Computed values

| crystal | space group | system | theory | work function [eV] |
|---|---|---|---|---|
| Nb₄MoMn(1 1 6) | P4/mmm | treated as non-magnetic | r2SCAN | 3.71 |
| HfRhSi | - | (100) film, about 13 Å thick, with Ti for the outermost Hf | HISS | 3.19 |
| Y2NiIn | P4/mmm | (110) surface, 7.2 Å film | MGGAC | 3.53 |
| Ba₄YMn₃O₁₂(0001) | R3̄m | terminated by O (out of 3 O), with Mn beneath | r2SCAN | 6.36 |
| Cu₂MgSnTe₄(1 1 0) | I4̄ | terminated by a half layer of Te, with Te and CuSn beneath | r2SCAN+rVV10 | 5.03 |
| Y3Mg3AgAu2 | P-62m | (11-21) surface, ending in MgAg over Y | r2SCAN | 3.72 |
| Ir₂Sn₃(1 1 0) | C2/c | d_slab = 10.3 Å | BLYP | 3.87 |
| CoCu3Al4 | P4/mmm | (100) surface, ending in 4 Al over CoCu3 | r2SCAN | 4.29 |
| TaIr | - | (101) thin film, around 11 Å thick, {210} surface in the parent cubic setting, substitutional Pd on the outermost Ir sites | HSE06 | 4.50 |
| β-Au₂Al(0 1 0) | - | Au-terminated, with Al beneath | r2SCAN | 4.60 |
| PaP₂(0 0 1) | P4/nmm | P-terminated, with Pa beneath | r2SCAN | 4.72 |
| SrCu₂In₅(0 0 1) | C2/m | d_slab = 12.1 Å | LDA | 4.29 |
| TiV₂C₂(0 0 1) | Immm | - | r2SCAN | 2.64 |
| ScHf₂Zr₃N₆(0 0 1) | C2/m | terminated by a half layer of Zr, with 3 N beneath | r2SCAN | 3.82 |
| VOCl | - | 2D form | WC | 5.29 |
| NbNiP₂(0 0 1) | Pnma | P-terminated, with Ni beneath | r2SCAN | 5.19 |